crystal & space group & theory & remark & total spin moment [μB per formula unit] \\
\hline
Tb4Ga13 & Cmmm & r²SCAN & 4f moments left out & 0.00 \\
Ba4YCo3O12 & C2/m & r²SCAN & - & 4.0 \\